Computed values

## Mo2BC (I-4m2)
GGA-PBEsol results
unit cell volume (16 atoms): 157.7 Å³

## Cu3Ba2NaS5 (C2/m)
BEEF-vdW results
unit cell volume (44 atoms): 972.4 Å³
volume per atom: 22.10 Å³

## CrYO3 (R-3c)
HSE results
remark: not the ground state
unit cell volume (hexagonal axes, 30 atoms): 326.4 Å³

## InNO2Cl2 (C2/c)
rev-vdW-DF2 results
unit cell volume (24 atoms): 497.8 Å³

## MoGe2O6 (C2/c)
SevenNet-l3i5 (machine-learned potential) results
unit cell volume (Z = 4): 501.7 Å³

## LiAgCl2 (R-3m)
r²SCAN results
unit cell volume (hexagonal axes, Z = 3): 230.6 Å³

## SnGa2CuSr (Imm2)
r²SCAN results
unit cell volume: 215.0 Å³
number of formula units Z: 2
volume per atom: 21.50 Å³

## SnAl3Ru4 (Im-3m)
r²SCAN results
unit cell volume: 225.6 Å³
number of atoms in the cell: 16

## CSi4 (Cm)
GFN1-xTB (tight binding) results
unit cell volume: 339.4 Å³
number of atoms in the cell: 20

## LiYbGa (P-6m2)
MACE-MPA-0 (machine-learned potential) results
unit cell volume (Z = 3): 203.1 Å³

## SnGe5Si2 (Cm)
PET-OMat-S (machine-learned potential) results
unit cell volume: 388.0 Å³
number of formula units Z: 2

## GaAlSc4N6 (Cm)
PET-OMAD-S (machine-learned potential) results
unit cell volume: 249.8 Å³
number of formula units Z: 2